Formula, Symmetry, Theory, Drude plasma frequency for E ∥ a [eV], b-axis plasma frequency [eV], c-axis plasma frequency [eV], Largest principal value of the plasma frequency tensor [eV]
As1 Te1 Y2, No. 166, r²SCAN+rVV10, 4.41, 4.41, 3.13, 4.41